formula  symmetry  functional  net moment [μB/formula unit]
LiScTe2  P3m1  r²SCAN+rVV10  0.00
monoclinic LiFe2InGa2O8  P2/m  r²SCAN+U  0.00
trigonal BaZrTeO6  P312  r2SCAN  0.00
hexagonal TiNb3Se6  P6322  r²SCAN+rVV10  0.00